Q: What does r²SCAN+rVV10 give for In₃₁Bi₂₉O (Cm)?
A: The volume of the conventional unit cell (122 atoms) is 3683 Å³.

Task: estimate the DFT-r2SCAN result for InAl7N5AsP2 (Pm).
Answer: unit cell volume 232.1 Å³, number of formula units Z 1 and volume per atom 14.51 Å³

Task: estimate the vdW-DF2 result for magnesium tantalate (MgTa₂O₆) (C2/m).
Answer: unit cell volume 237.5 Å³ and number of atoms in the cell 18

Q: What does vdW-DF-cx give for As₂OS₂ (P4/nmm)?
A: The cell volume (10 atoms) is 165.3 Å³.

Q: What does DFT-r2SCAN give for NdGdO₃ (Cmc2₁)?
A: The cell volume is 304.0 Å³ and the number of formula units Z is 4.

Task: estimate the LAK result for α-tellurium dioxide (P4₁2₁2).
Answer: volume of the unit cell 185.1 Å³, number of formula units Z 4 and volume per atom 15.42 Å³

Q: What does MACE-MPA-0 (machine-learned potential) give for Mg₄Pt₂GaSi (P6̄m2)?
A: The unit-cell volume is 139.2 Å³ and the number of atoms in the cell is 8.

Q: What does PET-OMAD-S (machine-learned potential) give for tungsten digermanide (WGe₂) (I4/mmm)?
A: The volume of the unit cell is 89.45 Å³ and the number of formula units Z is 2.

Task: estimate the r²SCAN+rVV10 result for vanadia (V₂O₅) (C2/m).
Answer: cell volume 348.9 Å³, number of formula units Z 4 and volume per atom 12.46 Å³

Task: estimate the rigid-ion Morse (force field) result for Li2GeO3 (Cmc21).
Answer: conventional cell volume (Z = 4) 264.1 Å³

Q: What does HISS give for IrPt₂ (C2/m)?
A: The conventional cell volume (Z = 2) is 87.61 Å³ and the volume per atom is 14.60 Å³.

Q: What does DFT-PBEsol give for Au₄In₃Sb (Pmmm) (remark: doubtful: it relaxed to a cell whose proportions differ from the given one's by over 8%)?
A: The volume of the unit cell (Z = 1) is 177.6 Å³.

Q: What does AM05 give for Mg₂TiGa (P4/mmm)?
A: The unit cell volume (4 atoms) is 70.37 Å³.

Task: estimate the r²SCAN+U result for RbNa₂Mn₃(P₂O₇)₂Cl (C2/c).
Answer: unit cell volume 1338 Å³ and number of atoms in the cell 100

Q: What does r²SCAN+U give for La₂ZnNiO₆ (R3̄)?
A: The cell volume (hexagonal axes) is 345.3 Å³ and the number of atoms in the cell is 30.

Task: estimate the DFT-HSE06 result for RbKAuP (P21/m).
Answer: unit cell volume (8 atoms) 242.0 Å³